DFT results

1. Li2SiTeO6 [R3]: DFT (LDA) conventional cell volume (hexagonal axes, 30 atoms) 286.6 Å³
2. B2 RhTi: SCAN cell volume V 29.40 Å³, number of formula units Z 1
3. L12 Pt$_3$Cd: r2SCAN+rVV10 volume of the unit cell 63.96 Å³, number of formula units Z 1
4. MgAg2F8 [I422]: DFT-HSE06 volume of the unit cell 289.6 Å³, number of formula units Z 2, volume per atom 13.16 Å³
5. PaBiK$_2$O$_6$ [Fm$\bar{3}$m]: DFT-PBEsol unit cell volume (40 atoms) 616.8 Å³
6. Sr2HfMnO6 [P4/mmm]: CHGNet 0.3.0 (machine-learned potential) (remark: not the ground state) volume of the conventional unit cell (Z = 1) 130.4 Å³, volume per atom 13.04 Å³
7. Cs2AuIn3Te6 [C2/c]: r2SCAN+rVV10 unit-cell volume (96 atoms) 3787 Å³, volume per atom 39.45 Å³
8. SnAl$_2$PbO$_6$ [I$\bar{4}$2m]: DFT (LDA) cell volume (Z = 2) 205.2 Å³
9. IrTi$_6$Sb [Pm$\bar{3}$]: DFT-HSE06 cell volume V (Z = 1) 131.7 Å³
10. C$_{28}$H$_{30}$O$_2$S$_2$ [P$\bar{1}$]: r2SCAN+D4 (remark: doubtful: the cell isn't fully relaxed) unit-cell volume 580.2 Å³, number of atoms in the cell 62
11. NpLi$_2$Si$_2$ [I4/mmm]: DFT-PBE cell volume V (10 atoms) 178.5 Å³
12. Mo$_3$Ta$_5$ [Im$\bar{3}$m]: DFT-r2SCAN unit cell volume (Z = 2) 271.9 Å³
13. Ba3Hf2O7 [I4/mmm]: B3LYP cell volume (Z = 2) 390.2 Å³
14. BeBaO$_2$ [I$\bar{4}$2d]: DFT-HSE06 cell volume 200.2 Å³, number of formula units Z 4, volume per atom 12.51 Å³
15. demicheleite-(I) (BiSI) [Pnma]: DFT-r2SCAN conventional cell volume 393.0 Å³, number of atoms in the cell 12, volume per atom 32.75 Å³
16. SnIr$_7$ [Fm$\bar{3}$m]: GFN1-xTB (tight binding) volume of the conventional unit cell 475.8 Å³, number of formula units Z 4
17. InSe [Pnnm]: r2SCAN+rVV10 unit cell volume (8 atoms) 210.3 Å³
18. CdZnAs$_2$O$_7$ [P1]: DFT-r2SCAN unit-cell volume (Z = 1) 140.0 Å³
19. CrMgPBr [Pmm2]: DFT (LDA) cell volume V (Z = 1) 94.34 Å³
20. K5AgO2Se [P4/mmm]: r2SCAN+rVV10 volume of the unit cell 250.0 Å³, number of formula units Z 1
21. TaCuRb$_2$Se$_4$ [Fddd]: r2SCAN+rVV10 unit cell volume 1937 Å³, number of atoms in the cell 64, volume per atom 30.27 Å³
22. SO3 [P21/c]: PET-OMat-S+D3(BJ) (machine-learned potential) conventional cell volume 216.6 Å³, number of formula units Z 4, volume per atom 13.54 Å³
23. In$_2$B$_2$P$_3$As [R3m]: DFT-HSE06 unit-cell volume (hexagonal axes) 447.8 Å³, number of atoms in the cell 24, volume per atom 18.66 Å³
24. CsCrSe2 [R3m]: r2SCANh unit cell volume (hexagonal axes, 12 atoms) 316.3 Å³
25. SrCaAgZn [Amm2]: DFT-r2SCAN cell volume (Z = 2) 233.0 Å³
26. SbAsO$_4$ [Pnma]: DFT-r2SCAN unit cell volume (Z = 4) 378.0 Å³
27. SnGe$_{17}$As$_2$ [I$\bar{4}$]: r2SCAN+rVV10 unit cell volume 3730 Å³, number of formula units Z 8
28. SrTeSO$_6$ [R3]: HSE06+D3 unit cell volume (hexagonal axes) 600.7 Å³, number of atoms in the cell 27, volume per atom 22.25 Å³
29. MoSr$_2$CdO$_5$ [Immm]: SevenNet-0 (machine-learned potential) (remark: doubtful: it relaxed to a cell whose proportions differ from the given one's by over 8%) volume of the unit cell 291.6 Å³, number of formula units Z 2
30. AlInSb$_2$ [P$\bar{4}$m2]: r2SCAN+rVV10 conventional cell volume 127.0 Å³, number of formula units Z 1, volume per atom 31.75 Å³
31. TaLuO$_4$ [P2$_1$/c]: DFT-PBE cell volume V (24 atoms) 302.5 Å³
32. SnCo$_2$Y$_2$SiC [Cm]: DFT-r2SCAN unit-cell volume 237.0 Å³, number of formula units Z 2